Calculated properties

Compound & Space group & Method & Result \\
\hline
Al1 Ge1 La1 O5 & C2/c & r²SCAN shifted to the HSE06 gap & lowest photon energy with direct absorption coefficient α$_{dir}$ ≥ 1 μm⁻¹ 5.78 eV; calculated absorption edge offset above E$_g$ 0.29 eV; lowest photon energy with direct absorption coefficient α$_{dir}$ ≥ 10 μm⁻¹ 6.40 eV; 589 nm absorption coefficient due to k-conserving transitions 0.00 per μm; η$_{max}$ of an ideal 0.5 μm thick solar cell (direct transitions only) 0.0 % \\
PdAu2Bi2Sb2 & C2/m & r²SCAN+rVV10 & magnitude of C$_Q$(Bi) 284 MHz; max. NQR freq. (Bi) 47.3 MHz; EFG tensor eigenvalue V$_{zz}$ for Sb 1.90 ×10²¹ V/m²; magnitude of C$_Q$(Sb) 24.9 MHz; max. NQR freq. (Sb) 7.43 MHz \\
Cu1 Hf1 In1 Ni1 & P-3m1 & DFT (r2SCAN) & shortest Ni–Cu bond length 2.49 angstrom; shortest Ni–In bond length 2.59 angstrom; shortest Cu–In bond length 2.61 angstrom; shortest Hf–Ni bond length 2.63 angstrom \\
Ge2 Pt3 Rh1 & Pmc2$_1$ & DFT (r2SCAN) & n(Rh 4d) per atom summed over filled states 8.5; E$_F$-referenced center of mass of the occupied Rh 4d partial DOS -2.29 eV; n(Pt 5d) per atom summed over filled states 9.0; E$_F$-referenced center of mass of the occupied Pt 5d partial DOS -3.82 eV; n(Ge 4s) per atom summed over filled states 1.4; E$_F$-referenced center of mass of the occupied Ge 4s partial DOS -10.19 eV \\
Ag1 K3 Np2 Se6 & C2/m & r²SCAN+rVV10 & ΔE$_{hull}$ 40 meV/atom; crystal binding energy relative to isolated atoms 4.10 eV atom⁻¹; mass per unit volume 5.68 g/cm3; formation energy E$_f$ calculated with spin–orbit coupling (SOC) -1.425 eV atom⁻¹ \\
Ca1 P2 Pt1 & P2/m & DFT (r2SCAN) & Ca 3d contribution to N(E$_F$) in states per eV per Ca atom 0.072; Pt 5d contribution to N(E$_F$) in states per eV per Pt atom 0.034; P 3p contribution to N(E$_F$) in states per eV per P atom 0.056 \\
Bi1 La12 Si6 & Im-3 & DFT (r2SCAN) & DOS(E$_F$) 0.85 per eV per atom \\
Ba2 Na3 S6 U1 & C2/m & r²SCAN+rVV10 & ⟨q$_{Bader}$⟩(Na) 0.86 e; ⟨q$_{Bader}$⟩(Ba) 1.46 e; ⟨q$_{Bader}$⟩(U) 2.20 e; ⟨q$_{Bader}$⟩(S) -1.28 e \\